Calculated properties

TbB12 (Fm-3m) by r2SCAN → distance to the convex hull 0.0 meV/atom, density of states at the Fermi level 0.07 per eV per atom, bare linear specific-heat coefficient γ_b 2.2 mJ/(mol K²), D_calc 4.55 g/cc [experiment: density = 4.538 g/cm³ (UB12 type)]
ZrNbZn4 (F-43m, no. 216) by r2SCAN → distance to the convex hull 23 meV/atom, energy of cohesion 3.28 eV atom⁻¹, density of states at the Fermi level 0.48 per eV per atom, bare linear specific-heat coefficient γ_b 6.84 mJ/(mol K²), D_calc 7.88 g/cc
CaIrGe (Pnma, no. 62) by r2SCAN → distance to the convex hull 26 meV/atom, energy of cohesion 5.09 eV atom⁻¹, density of states at the Fermi level 0.47 per eV per atom, bare linear specific-heat coefficient γ_b 3.36 mJ/(mol K²), D_calc 8.99 g/cc, formation energy with SOC -0.715 eV atom⁻¹
Sc3Pt2In3 (P-62m, no. 189) by ab initio molecular dynamics (r2SCAN, at a learned potential's melting point) → enthalpy of fusion from ab initio molecular dynamics 201.6 kJ/mol, volume expansion on melting ΔV/V_s 7.5 %, volume of the solid at the calculated melting point from ab initio molecular dynamics 21.59 Å3/atom, density ρ in the molten state at the predicted melting temperature (ab initio MD) 7.78 g/cc, mean self-diffusion coefficient D of the liquid at the calculated melting temperature from ab initio molecular dynamics 1.1 10⁻⁵ cm²/s, electronic DOS at E_F of the melt from ab initio molecular dynamics at the calculated melting temperature 0.64 per eV and atom